Compound & Space group & System & Functional & Remark & Result \\
\hline
C$_8$H$_6$Br$_4$ & P2$_1$/c & - & r2SCAN & - & r2SCAN band gap without spin-orbit coupling 3.35 eV \\
SrTe(100) grown on cubic ZrO$_2$(110) & - & - & r2SCAN+rVV10 & - & ideal work of separation 0.773 J/m2; minimum distance across the interface d$_{min}$ 2.45 Å; interfacial dipole energy 0.804 eV \\
TiMn$_2$O$_6$ & P4$_2$/mnm & - & r2SCAN & - & shear modulus μ 122 GPa; elastic modulus (E) 315 GPa \\
MgRhAg2 & P4/mmm & - & r2SCAN & - & principal component of the electric field gradient at the magnesium site 1.24 ×10²¹ V/m²; asymmetry parameter of the electric field gradient at Mg 0.00; absolute value of eQV_zz/h at the magnesium nucleus 5.97 MHz; highest pure quadrupole resonance frequency of magnesium 1.79 MHz; principal component of the electric field gradient at the rhodium site -4.54 ×10²¹ V/m²; asymmetry parameter of the electric field gradient at Rh 0.00 \\
SrZr0.25Hf0.75O3/SrSnO3 on SrSnO3(001) & - & - & a dielectric-dependent hybrid+SOC & this method failed a lab check: barrier for electrons & E$_c$(SrSnO$_3$) - E$_c$(SrZr$_{0.25}$Hf$_{0.75}$O$_3$) -2.090 eV \\
URb$_2$O$_2$I$_4$ & C2/m & - & r2SCAN+rVV10 & - & b-axis hole effective mass 0.71 m0; effective hole mass 17° away from the [101] direction 1.1 m0; effective hole mass 18° away from the [10−1] direction 25 m0 \\
h-BN & - & $\mathrm{As_{N}}$ defect & DD-RSH-CAM & further charges may be stable & ZPL (e⁻ capture at q = +1) 5.52 eV; Franck–Condon shift for electron capture at charge +1 0.58 eV; ⟨ħω⟩ (e⁻ capture, initial q = +1) 111 meV; photoluminescence peak energy for radiative recombination of a conduction-band electron with the defect in charge state +1 4.94 eV; FWHM at 300 K of the luminescence from electron capture by a centre of charge +1 0.61 eV \\
CuBaSi(2 0 1) slab & P2$_1$3 & - & r2SCAN & - & r²SCAN ΔE$_{ads}$(N) -0.84 eV \\
CeLa$_3$O$_4$Cl$_4$ & Pmm2 & - & r2SCAN+U & - & μ$_{0M}$ 0.050 T \\
Yb7Co4InGe12 & P4/m & - & r2SCAN & - & resistivity–mean free path product along the worst axis 45.6 ×10⁻¹⁶ Ω m² \\
Hg$_2$CuBS$_4$ & I-4 & $\mathrm{Si_{B}}$ defect & r2SCAN with HSE06 band edges & further charges may be stable & transition level ε(+1/0) measured from the VBM 1.25 eV; transition level ε(+1/0) measured down from the CBM 0.01 eV \\
ZrTaV2Se6 & P3 & - & r2SCAN+rVV10 & the magnetic order is undecided & net spin moment 0.02 μB per atom \\